| crystal | symmetry | theory | result |
|---|---|---|---|
| ArAs4HgO6 | P6/mmm, no. 191 | vdW-DF3-opt2 | unit-cell volume (Z = 1) 282.5 Å³ |
| Ge2La2N5V | P212121, no. 19 | r2SCAN | unit-cell volume (Z = 4) 633.2 Å³; volume per atom 15.83 Å³ |
| antiperovskite BiCa3N | Pm-3m, no. 221 | AM05 | unit-cell volume 114.5 Å³; number of formula units Z 1; volume per atom 22.89 Å³ |
| Ca2OS | R-3m, no. 166 | LAK | unit cell volume (hexagonal axes, 12 atoms) 222.1 Å³ |
| CaLa2O6Ti | R-3, no. 148 | r2SCAN | unit cell volume (hexagonal axes) 407.7 Å³; number of atoms in the cell 30; volume per atom 13.59 Å³ |
| Al4YZr2 | I4/mmm, no. 139 | r2SCAN | conventional cell volume 288.3 Å³; number of atoms in the cell 14; volume per atom 20.59 Å³ |
| F4KNaPd | Fmm2, no. 42 | PBE+U | unit cell volume 469.3 Å³; number of atoms in the cell 28 |
| Y2O2BrI | P4mm | vdW-DF-cx | unit cell volume (6 atoms) 128.5 Å³ |
| AlB2-type B2Ta | P6/mmm, no. 191 | PBEsol | unit cell volume (Z = 1) 27.09 Å³; volume per atom 9.029 Å³ |
| NaCl-type BaSe | - | PBEsol+D3(BJ) | conventional cell volume 273.5 Å³; number of atoms in the cell 8 |
| Ba2CuPt3Sn4 | P-4m2, no. 115 | PBEsol | cell volume 234.6 Å³; number of atoms in the cell 10; volume per atom 23.46 Å³ |
| AuBaP3Si2 | P21/m, no. 11 | MS0 | cell volume (Z = 2) 330.8 Å³ |